Calculated properties

crystal & space group & case & functional & remark & calculated electronic band gap [eV] & experiment \\
\hline
ScBaTlF$_{6}$ & P312 & - & HSE06 & - & 5.59 & - \\
C$_{8}$H$_{10}$MnN$_{4}$O$_{6}$ & P2$_{1}$/c & - & HSE06 & - & 3.99 & - \\
Ga$_{2}$GeTe & I-42d & - & HSE06 & - & 0.96 & - \\
PdPb$_{2}$Cl$_{6}$ (001) surface & P2$_{1}$/c & 16.1 Å film & HISS+SOC & - & 3.51 & - \\
C$_{15}$H$_{13}$ClN$_{2}$O$_{2}$ & P-1 & - & HSE06 & - & 3.46 & - \\
Si$_{3}$As$_{4}$ & P-43m & - & HSE06 & - & 0.93 & - \\
LiNaKCsTe$_{2}$ & Pmm2 & - & rev-vdW-DF2 & - & 1.89 & - \\
NpURb$_{2}$N$_{4}$ & P2/m & - & HSE06 & - & 1.23 & - \\
YHfNi2Al4 & Amm2 & - & HISS & - & 0.00 & - \\
Li$_{3}$Na$_{5}$ & Im-3m & - & HSE06 & - & 0.00 & - \\
Zn$_{5}$Rb$_{22}$As$_{10}$O & P-1 & - & HSE06 & - & 1.21 & - \\
LuCoAl & Pnma & - & r2SCAN & - & 0.00 & - \\
GaZnSm$_{2}$ & P4/mmm & - & LDA & - & 0.00 & - \\
H$_{4}$O$_{5}$S & P2$_{1}$/c & - & HSE06 & - & 7.88 & - \\
CaV2O6 & C2/c & (110) surface, 14.0 Å film & HSE06 & - & 4.61 & - \\
Hf$_{3}$GeO$_{8}$ & I-42m & - & HSE06 & - & 6.38 & - \\
Zn$_{3}$Mg$_{3}$S$_{2}$Te$_{3}$Se & Cm & -1% uniaxial strain along [010] & rev-vdW-DF2 & - & 1.34 & - \\
PbBaF$_{6}$ & R-3m & - & r2SCAN & - & 3.86 & - \\
Cu$_{4}$NiC$_{4}$ & P-3m1 & - & r2SCAN & - & 0.00 & - \\
Al$_{2}$In$_{2}$As$_{3}$Sb & R3m & - & PBEsol & - & 0.00 & - \\
HPbSeCl & C2/m & - & HSEsol & - & 2.35 & - \\
CaCO$_{3}$ & P2$_{1}$ & - & r2SCAN & - & 5.62 & - \\
Zr$_{3}$N$_{4}$ & R-3m & - & HSE06 & - & 1.92 & Zr3N4 (cubic (c-Zr3N4), I-43d): band gap 1.6 eV \\
SnNiCdSe$_{4}$ & I-4 & - & HSE06 & not the ground state; doubtful: the run may have ended in a false, metastable or unconverged electronic or spin state & 0.00 & - \\
EuSrSi$_{2}$N$_{4}$ & I-4 & - & HSE06 & - & 3.14 & - \\
Mg2Sc2Au2AgZn & P-4m2 & - & HSEsol & - & 0.00 & - \\
ilmenite-type VCuO$_{3}$ & R-3 & - & DD-RSH-CAM & - & 2.10 & - \\
Li2TlNbS4 & I-42m & - & HSE06 & - & 2.44 & - \\
ScGdCl$_{6}$ & C2 & - & HSE06 & - & 5.21 & - \\
Y$_{4}$GaInP$_{6}$ & Cm & - & r2SCAN+SOC & doubtful: the gap is so narrow that the bands may be crossed or inverted & 0.11 & - \\
Ag$_{4}$Mg$_{8}$Sr & I4/mmm & - & r2SCAN & - & 0.00 & - \\
GaTi$_{2}$O & P6$_{3}$/mmc & - & HSE06 & - & 0.00 & - \\